[PET-MAD-S 1.6 (machine-learned potential)] Os4Sb4TeS3 (P1): unit cell volume = 237.6 Å³, number of atoms in the cell = 12
[DFT (LDA)] Si2S3 (R-3m): cell volume (hexagonal axes, 15 atoms) = 251.5 Å³
[PET-MAD-S 1.6 (machine-learned potential)] Nb4InGaC2 (P-6m2): unit cell volume (8 atoms) = 121.3 Å³
[PBEsol+D3(BJ)] zinc-blende indium monophosphide: cell volume = 197.1 Å³, number of formula units Z = 4
[DFT (LDA)] Rh4Cu2Ag3 (Immm): conventional cell volume = 248.2 Å³, number of atoms in the cell = 18, volume per atom = 13.79 Å³
[DFT (LDA)] CaRuZn (Imma): cell volume (Z = 4) = 203.5 Å³, volume per atom = 16.95 Å³
[r2SCAN+U] Co3AuO6 (P2/m): unit cell volume = 130.7 Å³, number of formula units Z = 1, volume per atom = 13.07 Å³
[DFT (PBE)] α-scandium: unit cell volume (2 atoms) = 49.30 Å³